First-principles data

HSE06 hybrid DFT gives PbLa$_{2}$Te (No. 123) a theoretical bandgap of 0.00 eV.